Simulation summary

| crystal | space group | theory | result | expt. |
|---|---|---|---|---|
| tetragonal barium strontium titanium oxide BaSrTi2O6 | I4mm | r²SCAN | energy above the hull (EAH) 10 meV per atom; cohesive energy per atom 6.45 eV/atom; ρ 5.55 g/cm^3 | - |
| rhombohedral potassium plutonium oxide KPuO2 | R-3m | r²SCAN | energy above the hull (EAH) 0.0 meV per atom; cohesive energy per atom 5.16 eV/atom; ρ 7.53 g/cm^3; formation energy with SOC -2.704 eV/atom | - |
| orthorhombic sodium strontium zinc arsenide Na2SrZnAs2 | Pmc2_1 | r²SCAN | energy above the hull (EAH) 0.0 meV per atom; cohesive energy per atom 2.67 eV/atom; ρ 4.12 g/cm^3 | - |
| YAg3S3 | R-3 | r²SCAN | energy above the hull (EAH) 31 meV per atom; cohesive energy per atom 4.00 eV/atom; ρ 5.62 g/cm^3 | - |
| kilchoanite (Ca3Si2O7) | - | r²SCAN | energy above the hull (EAH) 1 meV per atom; cohesive energy per atom 6.26 eV/atom; ρ 3.00 g/cm^3 | density 2.99 g/cm³ (kilchoanite, orthorhombic, natural mineral) |
| triclinic C11H9CuIN3O | P-1 | r2SCAN+rVV10 | energy above the hull (EAH) 297 meV per atom; cohesive energy per atom 4.96 eV/atom; ρ 2.13 g/cm^3; formation energy with SOC -0.011 eV/atom | - |
| rhombohedral sodium lead plutonium oxide NaPb2PuO6 | R3 | r²SCAN | energy above the hull (EAH) 75 meV per atom; cohesive energy per atom 4.59 eV/atom; ρ 8.49 g/cm^3; formation energy with SOC -1.885 eV/atom | - |
| monoclinic chromium titanium oxide Cr2TiO5 | C2/c | r2SCAN+U | energy above the hull (EAH) 55 meV per atom; ρ 4.72 g/cm^3 | - |
| triclinic YWO4Br | P-1 | r²SCAN | energy above the hull (EAH) 0.0 meV per atom; cohesive energy per atom 6.29 eV/atom; ρ 5.51 g/cm^3; formation energy with SOC -2.737 eV/atom | - |
| monoclinic C14H18O4 | P2_1 | r2SCAN+rVV10 | energy above the hull (EAH) 200 meV per atom; cohesive energy per atom 4.73 eV/atom; ρ 1.35 g/cm^3 | - |
| C11H10N4 | P-1 | r2SCAN+rVV10 | energy above the hull (EAH) 221 meV per atom; cohesive energy per atom 5.07 eV/atom; ρ 1.47 g/cm^3 | - |
| trigonal NiTiTeO6 | P-31c | r2SCAN+U | energy above the hull (EAH) 56 meV per atom; ρ 5.56 g/cm^3; formation energy with SOC -1.849 eV/atom | - |